DFT results

Crystal	Space group	Functional	Unit cell volume (4 atoms) [Å³]
hexagonal diamond elemental silicon	P6₃/mmc	DFT-HSE06	80.44